* Fe5O3F7 in C2: r2SCAN+U average atomic basin volume of iron from Bader analysis 8.5 Å³, average atomic basin volume of oxygen from Bader analysis 13.6 Å³, average atomic basin volume of fluorine from Bader analysis 12.7 Å³